DFT results

Crystal, Space group, System, experiment, Functional, Strong-absorption edge at α = 10 × 10⁴ cm⁻¹ [eV], Reflectance at 589 nm [%], RI at 589 nm, Extinction coefficient k at 589 nm, RI at 193 nm, Extinction coefficient k at 193 nm
HfAg₂SeO₆, R3, constrained to the Ag₂HfTeO₆ lattice, -, r²SCAN, 2.191, 17.94, 2.386, 0.407, 2.094, 0.693
TiSr₄Ba₂O₈, I4/mmm, -, -, HLE16, 3.286, 10.81, 1.980, 0.000, 1.841, 0.554
Sr2CdPBi, Cmc21, -, -, PBEsol, 1.670, 44.65, 4.625, 1.334, 1.039, 1.767
KBiHf2O6, R3, -, -, DSH, 6.237, 11.46, 2.024, 0.000, 2.925, 0.445
cubic perovskite yttrium orthoaluminate, Pm3̄m, -, YAlO3 (perovskite): refractive index 1.94 (emission peak 347 nm), TASK, 6.075, 10.14, 1.935, 0.000, 2.695, 0.364